Au2B2SeS3 (C2, no. 5), p-type transport; r2SCAN + SOC; Seebeck coefficient at 900 K (doping 1e+18 per cm³) 680 μV/K; Seebeck coefficient at 900 K (doping 1e+19 per cm³) 483 μV/K; Seebeck coefficient at 900 K (doping 1e+20 per cm³) 297 μV/K; Seebeck coefficient at 900 K (doping 1e+21 per cm³) 154 μV/K
Sr3MgSb2O9 (P-3m1, no. 164), p-type transport; r2SCAN + SOC; Seebeck coefficient at 900 K (doping 1e+18 per cm³) 832 μV/K; Seebeck coefficient at 900 K (doping 1e+19 per cm³) 634 μV/K; Seebeck coefficient at 900 K (doping 1e+20 per cm³) 435 μV/K; Seebeck coefficient at 900 K (doping 1e+21 per cm³) 238 μV/K
AgIn2AsTe2 (I-4m2, no. 119), p-type transport; r2SCAN + SOC (remark: The undoped crystal's own electrons and holes change the coefficient by 10 μV/K or more up to 10¹⁹ per cm³ at 300 K, up to 10¹⁹ at 600 K and up to 10²⁰ at 900 K, and the second set's often at heavier doping and lower temperature too. Those values, of which some even have their sign reversed, hang on the gap, and on giving electrons and holes the same relaxation time. r2SCAN usually makes a gap too narrow. HSE06 gives these bands a gap of 0.34 eV); Seebeck coefficient at 900 K (doping 1e+18 per cm³) -60 μV/K; Seebeck coefficient at 900 K (doping 1e+19 per cm³) 31 μV/K; Seebeck coefficient at 900 K (doping 1e+20 per cm³) 237 μV/K; Seebeck coefficient at 900 K (doping 1e+21 per cm³) 124 μV/K
defect chalcopyrite CdGa2S4 (I-4, no. 82), electron transport; r2SCAN + SOC; Seebeck coefficient at 900 K (doping 1e+18 per cm³) -457 μV/K; Seebeck coefficient at 900 K (doping 1e+19 per cm³) -264 μV/K; Seebeck coefficient at 900 K (doping 1e+20 per cm³) -105 μV/K
Yb4As2O (I4/mmm), electrons; r2SCAN + SOC (remark: The undoped crystal's own electrons and holes change the coefficient by 10 μV/K or more up to 10²⁰ per cm³ at 300 K, up to 10²¹ at 600 K and up to 10²¹ at 900 K, and the second set's often at heavier doping and lower temperature too. Those values hang on the overlap, and on giving electrons and holes the same relaxation time. r2SCAN can close a real gap); Seebeck coefficient at 900 K (doping 1e+18 per cm³) -103 μV/K; Seebeck coefficient at 900 K (doping 1e+19 per cm³) -103 μV/K; Seebeck coefficient at 900 K (doping 1e+20 per cm³) -102 μV/K; Seebeck coefficient at 900 K (doping 1e+21 per cm³) -93 μV/K
Ag2CrO4 (Fd-3m, no. 227), p-type transport; HSE06 + SOC; Seebeck coefficient at 900 K (doping 1e+18 per cm³) 798 μV/K; Seebeck coefficient at 900 K (doping 1e+19 per cm³) 600 μV/K; Seebeck coefficient at 900 K (doping 1e+20 per cm³) 403 μV/K; Seebeck coefficient at 900 K (doping 1e+21 per cm³) 217 μV/K
CaAg2SiTe4 (I-42m), holes; HSE06 + SOC; Seebeck coefficient at 900 K (doping 1e+18 per cm³) 675 μV/K; Seebeck coefficient at 900 K (doping 1e+19 per cm³) 478 μV/K; Seebeck coefficient at 900 K (doping 1e+20 per cm³) 286 μV/K; Seebeck coefficient at 900 K (doping 1e+21 per cm³) 121 μV/K
BaTiO3 (C222_1, no. 20), p-type transport; r2SCAN + SOC; Seebeck coefficient at 900 K (doping 1e+18 per cm³) 806 μV/K; Seebeck coefficient at 900 K (doping 1e+19 per cm³) 608 μV/K; Seebeck coefficient at 900 K (doping 1e+20 per cm³) 411 μV/K; Seebeck coefficient at 900 K (doping 1e+21 per cm³) 226 μV/K
eulytite (Bi4Si3O12), electron transport; r2SCAN + SOC; Seebeck coefficient at 900 K (doping 1e+18 per cm³) -788 μV/K; Seebeck coefficient at 900 K (doping 1e+19 per cm³) -590 μV/K; Seebeck coefficient at 900 K (doping 1e+20 per cm³) -391 μV/K; Seebeck coefficient at 900 K (doping 1e+21 per cm³) -193 μV/K
Ba2SiSe3S (P2_1/m, no. 11), p-type transport; r2SCAN + SOC; Seebeck coefficient at 900 K (doping 1e+18 per cm³) 694 μV/K; Seebeck coefficient at 900 K (doping 1e+19 per cm³) 496 μV/K; Seebeck coefficient at 900 K (doping 1e+20 per cm³) 298 μV/K; Seebeck coefficient at 900 K (doping 1e+21 per cm³) 109 μV/K
YBi(BO3)2 (R-3, no. 148), electron transport; HSE06 + SOC; Seebeck coefficient at 900 K (doping 1e+18 per cm³) -784 μV/K; Seebeck coefficient at 900 K (doping 1e+19 per cm³) -586 μV/K; Seebeck coefficient at 900 K (doping 1e+20 per cm³) -387 μV/K; Seebeck coefficient at 900 K (doping 1e+21 per cm³) -190 μV/K
AgIn2SbTe2 (Cmc21), holes; r2SCAN + SOC (remark: The undoped crystal's own electrons and holes change the coefficient by 10 μV/K or more up to 10¹⁸ per cm³ at 300 K, up to 10¹⁹ at 600 K and up to 10²⁰ at 900 K, and the second set's often at heavier doping and lower temperature too. Those values, of which some even have their sign reversed, hang on the gap, and on giving electrons and holes the same relaxation time. r2SCAN usually makes a gap too narrow. HSE06 gives these bands a gap of 0.35 eV); Seebeck coefficient at 900 K (doping 1e+18 per cm³) -102 μV/K; Seebeck coefficient at 900 K (doping 1e+19 per cm³) -6 μV/K; Seebeck coefficient at 900 K (doping 1e+20 per cm³) 206 μV/K; Seebeck coefficient at 900 K (doping 1e+21 per cm³) 80 μV/K
GeF2 (Pnma, no. 62), p-type transport; HSE06 + SOC; Seebeck coefficient at 900 K (doping 1e+18 per cm³) 836 μV/K; Seebeck coefficient at 900 K (doping 1e+19 per cm³) 638 μV/K; Seebeck coefficient at 900 K (doping 1e+20 per cm³) 440 μV/K; Seebeck coefficient at 900 K (doping 1e+21 per cm³) 249 μV/K
LaInTe2 (Amm2, no. 38), p-type transport; r2SCAN + SOC (remark: The undoped crystal's own electrons and holes change the coefficient by 10 μV/K or more up to 10¹⁹ per cm³ at 600 K and up to 10²⁰ at 900 K, and the second set's often at heavier doping and lower temperature too. Those values, of which some even have their sign reversed, hang on the gap, and on giving electrons and holes the same relaxation time. r2SCAN usually makes a gap too narrow. HSE06 gives these bands a gap of 0.41 eV); Seebeck coefficient at 900 K (doping 1e+18 per cm³) -37 μV/K; Seebeck coefficient at 900 K (doping 1e+19 per cm³) 59 μV/K; Seebeck coefficient at 900 K (doping 1e+20 per cm³) 178 μV/K; Seebeck coefficient at 900 K (doping 1e+21 per cm³) 89 μV/K
MgZn3S4 (Pm), holes; r2SCAN + SOC; Seebeck coefficient at 900 K (doping 1e+18 per cm³) 750 μV/K; Seebeck coefficient at 900 K (doping 1e+19 per cm³) 552 μV/K; Seebeck coefficient at 900 K (doping 1e+20 per cm³) 356 μV/K; Seebeck coefficient at 900 K (doping 1e+21 per cm³) 171 μV/K
Ca4V2O9 (P-3c1, no. 165), electron transport; HSE06 + SOC (remark: The electrons are so heavy that they may hop rather than move in bands, which the calculation assumes); Seebeck coefficient at 900 K (doping 1e+18 per cm³) -861 μV/K; Seebeck coefficient at 900 K (doping 1e+19 per cm³) -662 μV/K; Seebeck coefficient at 900 K (doping 1e+20 per cm³) -464 μV/K; Seebeck coefficient at 900 K (doping 1e+21 per cm³) -265 μV/K
AgZn2BO4 (I-42m, no. 121), p-type transport; r2SCAN + SOC (remark: The undoped crystal's own electrons and holes change the coefficient by 10 μV/K or more up to 10¹⁹ per cm³ at 900 K, and the second set's often at heavier doping and lower temperature too. Those values hang on the gap, and on giving electrons and holes the same relaxation time. r2SCAN usually makes a gap too narrow. HSE06 gives these bands a gap of 2.09 eV); Seebeck coefficient at 900 K (doping 1e+18 per cm³) 133 μV/K; Seebeck coefficient at 900 K (doping 1e+19 per cm³) 602 μV/K; Seebeck coefficient at 900 K (doping 1e+20 per cm³) 421 μV/K; Seebeck coefficient at 900 K (doping 1e+21 per cm³) 225 μV/K
Ga2TeSe2 (I4_1md, no. 109), electron transport; HSE06 + SOC; Seebeck coefficient at 900 K (doping 1e+18 per cm³) -662 μV/K; Seebeck coefficient at 900 K (doping 1e+19 per cm³) -464 μV/K; Seebeck coefficient at 900 K (doping 1e+20 per cm³) -271 μV/K; Seebeck coefficient at 900 K (doping 1e+21 per cm³) -104 μV/K
BiScSe3 (P2_1/m, no. 11), p-type transport; r2SCAN + SOC (remark: The undoped crystal's own electrons and holes change the coefficient by 10 μV/K or more up to 10¹⁸ per cm³ at 600 K and up to 10¹⁹ at 900 K, and the second set's often at heavier doping and lower temperature too. Those values hang on the gap, and on giving electrons and holes the same relaxation time. r2SCAN usually makes a gap too narrow. HSE06 gives these bands a gap of 0.84 eV); Seebeck coefficient at 900 K (doping 1e+18 per cm³) 110 μV/K; Seebeck coefficient at 900 K (doping 1e+19 per cm³) 368 μV/K; Seebeck coefficient at 900 K (doping 1e+20 per cm³) 222 μV/K; Seebeck coefficient at 900 K (doping 1e+21 per cm³) 88 μV/K
β-Ba2TiO4, electron transport; r2SCAN + SOC; Seebeck coefficient at 900 K (doping 1e+18 per cm³) -751 μV/K; Seebeck coefficient at 900 K (doping 1e+19 per cm³) -553 μV/K; Seebeck coefficient at 900 K (doping 1e+20 per cm³) -358 μV/K; Seebeck coefficient at 900 K (doping 1e+21 per cm³) -179 μV/K
cubic K2PtBr6 (Fm-3m), electrons; HSE06 + SOC; Seebeck coefficient at 900 K (doping 1e+18 per cm³) -627 μV/K; Seebeck coefficient at 900 K (doping 1e+19 per cm³) -430 μV/K; Seebeck coefficient at 900 K (doping 1e+20 per cm³) -237 μV/K; Seebeck coefficient at 900 K (doping 1e+21 per cm³) -78 μV/K
MgZnSnO4 (Imma, no. 74), electron transport; HSE06 + SOC; Seebeck coefficient at 900 K (doping 1e+18 per cm³) -478 μV/K; Seebeck coefficient at 900 K (doping 1e+19 per cm³) -283 μV/K; Seebeck coefficient at 900 K (doping 1e+20 per cm³) -114 μV/K
Ba5Sn3 (I4/mcm, no. 140), electron transport; HSE06 + SOC; Seebeck coefficient at 900 K (doping 1e+18 per cm³) 28 μV/K; Seebeck coefficient at 900 K (doping 1e+19 per cm³) 26 μV/K; Seebeck coefficient at 900 K (doping 1e+20 per cm³) 7 μV/K; Seebeck coefficient at 900 K (doping 1e+21 per cm³) -67 μV/K
Cu2InGaS4 (I-42m, no. 121), p-type transport; HSE06 + SOC; Seebeck coefficient at 900 K (doping 1e+18 per cm³) 739 μV/K; Seebeck coefficient at 900 K (doping 1e+19 per cm³) 541 μV/K; Seebeck coefficient at 900 K (doping 1e+20 per cm³) 345 μV/K; Seebeck coefficient at 900 K (doping 1e+21 per cm³) 165 μV/K